{"formula": "Sr3CaO4", "sg": "Pm-3m", "case": "+0.5% uniaxial strain along [001]", "xc": "DFT-PBEsol", "remark": "without LO-TO splitting", "highest zone-center phonon [cm-1]": 339}
{"formula": "In4PAsSb2", "sg": "P-42m", "xc": "DFT-PBEsol", "remark": "without LO-TO splitting", "highest zone-center phonon [cm-1]": 278}
{"formula": "BaCuInSi2", "sg": "#119", "xc": "PET-OMat-S (machine-learned potential)", "remark": "without LO-TO splitting", "highest zone-center phonon [cm-1]": 356}
{"formula": "V2Pd8NiRu", "sg": "#12", "xc": "DFT-r2SCAN", "remark": "without LO-TO splitting", "highest zone-center phonon [cm-1]": 241}
{"formula": "MgHgSn2As3P", "sg": "#1", "xc": "DFT-PBEsol", "remark": "without LO-TO splitting", "highest zone-center phonon [cm-1]": 341}
{"formula": "Mg3Zn3SeTe5", "sg": "P3m1", "xc": "PET-MAD-S 1.6 (machine-learned potential)", "remark": "without LO-TO splitting", "highest zone-center phonon [cm-1]": 309}
{"formula": "ZrAuZn4", "sg": "P6/mmm", "xc": "DFT-PBEsol", "remark": "without LO-TO splitting", "highest zone-center phonon [cm-1]": 227}
{"formula": "CHN", "sg": "#107", "case": "at 4 GPa", "xc": "rVV10", "remark": "without LO-TO splitting", "highest zone-center phonon [cm-1]": 3095}